Crystal; Symmetry; Theory; Result
C₆H₈BaO₁₀S₂; P1̄; r2SCAN+rVV10; "mean Bader atomic volume of barium 24.0 Å3; mean Bader atomic volume of hydrogen 2.9 Å3; mean Bader atomic volume of carbon 9.5 Å3; mean Bader atomic volume of oxygen 17.0 Å3; mean Bader atomic volume of sulfur 5.1 Å3"
CaCu6Al5; Fddd; r2SCAN; "mean Bader atomic volume of calcium 13.3 Å3; mean Bader atomic volume of copper 18.0 Å3; mean Bader atomic volume of aluminum 10.3 Å3"
Ca1 La4 Pt4; I4/m; r2SCAN; "mean Bader atomic volume of calcium 18.8 Å3; mean Bader atomic volume of lanthanum 25.6 Å3; mean Bader atomic volume of platinum 36.3 Å3"
Sb1 Te4 Ti1; C2/m; r2SCAN+rVV10; "mean Bader atomic volume of titanium 11.2 Å3; mean Bader atomic volume of antimony 23.8 Å3; mean Bader atomic volume of tellurium 36.4 Å3"
Sn3SeS2; Immm; r2SCAN+rVV10; "mean Bader atomic volume of tin 22.5 Å3; mean Bader atomic volume of selenium 29.3 Å3; mean Bader atomic volume of sulfur 26.6 Å3"
Tl3Sc3HfS8; R-3m; r2SCAN; "mean Bader atomic volume of thallium 29.4 Å3; mean Bader atomic volume of scandium 10.1 Å3; mean Bader atomic volume of hafnium 12.3 Å3; mean Bader atomic volume of sulfur 28.6 Å3"
Cs2AgFeCl6; Fm-3m; r2SCAN+U+rVV10; "mean Bader atomic volume of cesium 34.7 Å3; mean Bader atomic volume of silver 18.1 Å3; mean Bader atomic volume of iron 9.4 Å3; mean Bader atomic volume of chlorine 27.9 Å3"
Ag1 Al1 Pd1 Zr1; F4̄3m; r2SCAN; "mean Bader atomic volume of zirconium 13.7 Å3; mean Bader atomic volume of palladium 22.5 Å3; mean Bader atomic volume of silver 20.5 Å3; mean Bader atomic volume of aluminum 12.2 Å3"
Cu2GaAlS4; I-4; r2SCAN; "mean Bader atomic volume of copper 13.8 Å3; mean Bader atomic volume of gallium 12.3 Å3; mean Bader atomic volume of aluminum 5.3 Å3; mean Bader atomic volume of sulfur 25.6 Å3"
Pt1 Ru1 Ti2; Cmcm; r2SCAN; "mean Bader atomic volume of titanium 9.3 Å3; mean Bader atomic volume of ruthenium 19.1 Å3; mean Bader atomic volume of platinum 22.6 Å3"
Ba1 Ni1 Rh2; R3m; r2SCAN; "mean Bader atomic volume of barium 28.4 Å3; mean Bader atomic volume of nickel 16.2 Å3; mean Bader atomic volume of rhodium 22.2 Å3"
difluorochloronium tetrafluoroborate; P2₁/c; r2SCAN+rVV10; "mean Bader atomic volume of boron 1.0 Å3; mean Bader atomic volume of chlorine 14.5 Å3; mean Bader atomic volume of fluorine 14.1 Å3"
As2 Y1 Zr1; R3̄m; r2SCAN; "mean Bader atomic volume of yttrium 15.3 Å3; mean Bader atomic volume of zirconium 14.8 Å3; mean Bader atomic volume of arsenic 29.4 Å3"
Ce1 Cu1 Se3 Tl1; Cmcm; r2SCAN+rVV10; "mean Bader atomic volume of thallium 29.5 Å3; mean Bader atomic volume of cerium 19.1 Å3; mean Bader atomic volume of copper 14.3 Å3; mean Bader atomic volume of selenium 31.1 Å3"
Pb₃FeF₉·H₂O; P1̄; r2SCAN+U; "mean Bader atomic volume of lead 20.4 Å3; mean Bader atomic volume of iron 7.2 Å3; mean Bader atomic volume of oxygen 16.4 Å3; mean Bader atomic volume of hydrogen 1.8 Å3; mean Bader atomic volume of fluorine 14.0 Å3"
CsCl-type MnHg; -; r2SCAN; "mean Bader atomic volume of manganese 13.1 Å3; mean Bader atomic volume of mercury 23.4 Å3"
Ca1 Li3 Zn8; P3m1; r2SCAN; "mean Bader atomic volume of lithium 4.0 Å3; mean Bader atomic volume of calcium 13.8 Å3; mean Bader atomic volume of zinc 21.4 Å3"
BaV2SiO8; C2/m; r2SCAN; "mean Bader atomic volume of barium 25.0 Å3; mean Bader atomic volume of vanadium 7.6 Å3; mean Bader atomic volume of silicon 2.5 Å3; mean Bader atomic volume of oxygen 15.5 Å3"
Co1 Cr1 Fe1 Ge1; Imm2; r2SCAN; "mean Bader atomic volume of chromium 9.9 Å3; mean Bader atomic volume of iron 11.6 Å3; mean Bader atomic volume of cobalt 11.8 Å3; mean Bader atomic volume of germanium 13.8 Å3"
Ni1 O4 Rh1; I4₁md; r2SCAN+U; "mean Bader atomic volume of nickel 7.4 Å3; mean Bader atomic volume of rhodium 10.0 Å3; mean Bader atomic volume of oxygen 10.4 Å3"
Ac2 Li1 O6 Pd1; P2₁/c; r2SCAN; "mean Bader atomic volume of lithium 2.7 Å3; mean Bader atomic volume of palladium 9.8 Å3; mean Bader atomic volume of actinium 20.0 Å3; mean Bader atomic volume of oxygen 12.2 Å3"
P12 Rh2 Ti1; C2/c; r2SCAN; "mean Bader atomic volume of titanium 10.3 Å3; mean Bader atomic volume of rhodium 15.1 Å3; mean Bader atomic volume of phosphorus 16.4 Å3"
CsCaGaS3; Cmcm; r2SCAN+rVV10; "mean Bader atomic volume of cesium 37.5 Å3; mean Bader atomic volume of calcium 13.0 Å3; mean Bader atomic volume of gallium 12.8 Å3; mean Bader atomic volume of sulfur 34.2 Å3"
Bi1 Ca1 O6 Sr2; P2₁/c; r2SCAN; "mean Bader atomic volume of strontium 17.1 Å3; mean Bader atomic volume of calcium 11.3 Å3; mean Bader atomic volume of bismuth 12.2 Å3; mean Bader atomic volume of oxygen 15.6 Å3"
YRhIn; P-62m; r2SCAN; "mean Bader atomic volume of yttrium 15.6 Å3; mean Bader atomic volume of rhodium 25.5 Å3; mean Bader atomic volume of indium 22.2 Å3"
Nb1 Pd6 Te1; P4/mmm; r2SCAN; "mean Bader atomic volume of niobium 12.5 Å3; mean Bader atomic volume of palladium 16.0 Å3; mean Bader atomic volume of tellurium 20.7 Å3"
Ba5 O21 Si8; C2/c; r2SCAN; "mean Bader atomic volume of barium 25.8 Å3; mean Bader atomic volume of silicon 2.8 Å3; mean Bader atomic volume of oxygen 18.0 Å3"
I1 O5 Rb11; C2/m; r2SCAN+rVV10; "mean Bader atomic volume of rubidium 29.0 Å3; mean Bader atomic volume of oxygen 22.2 Å3; mean Bader atomic volume of iodine 54.5 Å3"
WMo14Cr; P4/mmm; r2SCAN; "mean Bader atomic volume of tungsten 16.8 Å3; mean Bader atomic volume of molybdenum 15.6 Å3; mean Bader atomic volume of chromium 12.0 Å3"
C8H14AgNO5S; P-1; r2SCAN+rVV10; "mean Bader atomic volume of silver 22.0 Å3; mean Bader atomic volume of carbon 9.8 Å3; mean Bader atomic volume of oxygen 17.0 Å3; mean Bader atomic volume of nitrogen 12.4 Å3; mean Bader atomic volume of hydrogen 4.6 Å3; mean Bader atomic volume of sulfur 5.1 Å3"
HfTi2Ni3PdAs4; Pm; r2SCAN; "mean Bader atomic volume of hafnium 13.5 Å3; mean Bader atomic volume of titanium 10.3 Å3; mean Bader atomic volume of nickel 12.7 Å3; mean Bader atomic volume of palladium 17.6 Å3; mean Bader atomic volume of arsenic 20.2 Å3"
Al1 Cr1 Ta1; Amm2; r2SCAN; "mean Bader atomic volume of tantalum 17.3 Å3; mean Bader atomic volume of chromium 15.8 Å3; mean Bader atomic volume of aluminum 10.8 Å3"